DFT results

Er2ScIn3Te6 [C2/m] by r2SCAN+rVV10 (remark: 4f levels left out) => energy above the convex hull 25 meV/atom, DOS at the Fermi level 0.05 per eV per atom, bare electronic specific heat coefficient γ 1.4 mJ/(mol K²), calculated density 6.48 g/cm^3, formation energy per atom including spin-orbit coupling -1.057 eV/atom
HfZr2Ti [I-4m2] by DFT-r2SCAN => energy above the convex hull 127 meV/atom, cohesive energy 5.50 eV/atom, DOS at the Fermi level 1.33 per eV per atom, bare electronic specific heat coefficient γ 12.56 mJ/(mol K²), calculated density 7.84 g/cm^3, formation energy per atom including spin-orbit coupling 0.101 eV/atom
Y2SnSi2 [P4/mbm, No. 127] by DFT-r2SCAN => energy above the convex hull 50 meV/atom, cohesive energy 4.87 eV/atom, DOS at the Fermi level 0.41 per eV per atom, bare electronic specific heat coefficient γ 4.85 mJ/(mol K²), calculated density 5.26 g/cm^3, formation energy per atom including spin-orbit coupling -0.701 eV/atom
BaSrZn5 [Pnma, No. 62] by DFT-r2SCAN => energy above the convex hull 13 meV/atom, cohesive energy 1.83 eV/atom, DOS at the Fermi level 0.41 per eV per atom, bare electronic specific heat coefficient γ 6.79 mJ/(mol K²), calculated density 5.66 g/cm^3
TiV2Ga [P42/mmc, No. 131] by DFT-r2SCAN => energy above the convex hull 43 meV/atom, cohesive energy 4.49 eV/atom, DOS at the Fermi level 0.63 per eV per atom, bare electronic specific heat coefficient γ 5.92 mJ/(mol K²), calculated density 6.16 g/cm^3
LaThVN4 [Cmcm, No. 63] by DFT-r2SCAN => energy above the convex hull 16 meV/atom, cohesive energy 6.37 eV/atom, DOS at the Fermi level 0.08 per eV per atom, bare electronic specific heat coefficient γ 1.40 mJ/(mol K²), calculated density 8.38 g/cm^3, formation energy per atom including spin-orbit coupling -1.554 eV/atom
ZnP2S6 [C2/c, No. 15] by DFT-r2SCAN => S_vib at 50 K 27.0 J/(mol K), S_vib at 100 K 79.2 J/(mol K), S_vib at 200 K 171.9 J/(mol K), S_vib at 298 K 243.0 J/(mol K), S_vib at 600 K 385.2 J/(mol K), S_vib at 1000 K 496.8 J/(mol K)
Hf5Ni2Ir [I4/mcm, No. 140] by DFT-r2SCAN => energy above the convex hull 41 meV/atom, cohesive energy 6.54 eV/atom, DOS at the Fermi level 0.94 per eV per atom, bare electronic specific heat coefficient γ 17.68 mJ/(mol K²), calculated density 13.79 g/cm^3, formation energy per atom including spin-orbit coupling -0.524 eV/atom
GeRuSi [Pnma] by PBEsol+DMFT => γ 1.011 mJ/(mol K²)
CsMnThS3 [Cmcm, No. 63] by r2SCAN+rVV10 => energy above the convex hull 48 meV/atom, cohesive energy 5.02 eV/atom, DOS at the Fermi level 0.20 per eV per atom, bare electronic specific heat coefficient γ 2.88 mJ/(mol K²), calculated density 5.09 g/cm^3, formation energy per atom including spin-orbit coupling -1.719 eV/atom
La4NiPdN4 [Cmmm, No. 65], +3.6% equibiaxial strain in (001), other strain components zero by PBEsol+DMFT => γ 0.36 mJ/(mol K²)
SrScTiPt2 [I-4m2, No. 119] by DFT-r2SCAN => energy above the convex hull 55 meV/atom, cohesive energy 5.30 eV/atom, DOS at the Fermi level 0.68 per eV per atom, bare electronic specific heat coefficient γ 8.00 mJ/(mol K²), calculated density 8.57 g/cm^3, formation energy per atom including spin-orbit coupling -0.924 eV/atom
BaCuP [P63/mmc, No. 194] by DFT-PBEsol => lowest zone-center optical phonon frequency (negative if imaginary) 72.38 1/cm, directionally averaged linear coefficient of thermal expansion (CTE) at 300 K 13.27 ppm/K, Grüneisen coefficient at a temperature of 300 K 1.505, molar heat capacity at constant pressure and 300 K 72.75 J/(mol K), entropy at 298.15 K 110.25 J/(mol K)
amorphous Si25Ge22Te53 by r2SCAN+rVV10 (remark: a learned potential made the glass) => phonon contribution to the entropy at 300 K 4.87 k_B per atom, zero-point energy 29.7 meV/atom
Ti3VMo [R3m, No. 160], double counting: fixed, bands: r2scan, kelvin: 600 by r2SCAN+DMFT at 600 K with a fixed double counting => magnetic-ion character at the poorer band edge in DMFT, set to 0 if gapless or if a wide band determines the gap 0.00 %, electronic heat capacity coefficient by DMFT 20.90 mJ/(mol K²)
Hf3TiZn [Cmcm, No. 63] by PBEsol+DMFT => γ 19.835 mJ/(mol K²)
Ba2Au6ZnSi [Fm-3m] by DFT-r2SCAN => energy above the convex hull 106 meV/atom, cohesive energy 3.58 eV/atom, DOS at the Fermi level 0.26 per eV per atom, bare electronic specific heat coefficient γ 6.2 mJ/(mol K²), calculated density 10.53 g/cm^3, formation energy per atom including spin-orbit coupling -0.486 eV/atom
RbEu3F10 [Fm-3m] by DFT-r2SCAN => S_vib at 50 K 39 J/(mol K), S_vib at 100 K 123 J/(mol K), S_vib at 200 K 281 J/(mol K), S_vib at 298 K 400 J/(mol K), S_vib at 600 K 630 J/(mol K), S_vib at 1000 K 805 J/(mol K)
CoMn2Ni [P4/mmm] by PBEsol+DMFT (remark: not the ground state) => γ 49.68 mJ/(mol K²)
Zr4CoAg [P4/mmm, No. 123] by PBEsol+DMFT => γ 15.828 mJ/(mol K²)
Pt3Ge4 [C2/m] by DFT-r2SCAN => energy above the convex hull 72 meV/atom, cohesive energy 5.01 eV/atom, DOS at the Fermi level 0.29 per eV per atom, bare electronic specific heat coefficient γ 4.83 mJ/(mol K²), calculated density 11.82 g/cm^3, formation energy per atom including spin-orbit coupling -0.333 eV/atom
SrMoPO2 [P4/mmm, No. 123] by PBEsol+DMFT => γ 4.780 mJ/(mol K²)
VRuRhPt [Pmmm, No. 47] by DFT-r2SCAN => energy above the convex hull 4 meV/atom, cohesive energy 5.93 eV/atom, DOS at the Fermi level 0.48 per eV per atom, bare electronic specific heat coefficient γ 4.52 mJ/(mol K²), calculated density 13.58 g/cm^3, formation energy per atom including spin-orbit coupling -0.406 eV/atom
NbVNi3 [Cmcm] by DFT-r2SCAN => energy above the convex hull 88 meV/atom, cohesive energy 5.17 eV/atom, DOS at the Fermi level 0.91 per eV per atom, bare electronic specific heat coefficient γ 10.75 mJ/(mol K²), calculated density 8.52 g/cm^3
La6RuIn2 [P-62m, No. 189] by DFT-r2SCAN => energy above the convex hull 57 meV/atom, cohesive energy 4.26 eV/atom, DOS at the Fermi level 1.15 per eV per atom, bare electronic specific heat coefficient γ 24.30 mJ/(mol K²), calculated density 6.74 g/cm^3
Ta2Pt [Fmmm, No. 69] by DFT-r2SCAN => energy above the convex hull 70 meV/atom, cohesive energy 7.66 eV/atom, DOS at the Fermi level 0.87 per eV per atom, bare electronic specific heat coefficient γ 6.18 mJ/(mol K²), calculated density 18.28 g/cm^3, formation energy per atom including spin-orbit coupling -0.465 eV/atom
Cs3In2PuBr9 [C2/m, No. 12] by r2SCAN+U => energy above the convex hull 52 meV/atom, DOS at the Fermi level 0.19 per eV per atom, bare electronic specific heat coefficient γ 6.8 mJ/(mol K²), calculated density 4.40 g/cm^3, DOS at the Fermi level (SOC included) 0.19 per eV per atom
NaAg2PdCl8 [P2/m, No. 10] by DFT-r2SCAN => energy above the convex hull 43 meV/atom, cohesive energy 2.57 eV/atom, DOS at the Fermi level 0.15 per eV per atom, bare electronic specific heat coefficient γ 4.1 mJ/(mol K²), calculated density 3.69 g/cm^3
RuCu3Al5 [I-4m2], +1.2% uniaxial strain along [100] by PBEsol+DMFT => γ 12.411 mJ/(mol K²)
Cr4AuGaC2 [P-6m2, No. 187] by PBEsol+DMFT => γ 28.384 mJ/(mol K²)
ScNi4Zn2 [I4/mmm, No. 139] by DFT-r2SCAN => energy above the convex hull 104 meV/atom, cohesive energy 3.91 eV/atom, DOS at the Fermi level 0.66 per eV per atom, bare electronic specific heat coefficient γ 10.85 mJ/(mol K²), calculated density 7.67 g/cm^3
amorphous Ge7Sb35Te58 by r2SCAN+rVV10 (remark: a learned potential made the glass) => phonon contribution to the entropy at 300 K 6.01 k_B per atom, zero-point energy 17.3 meV/atom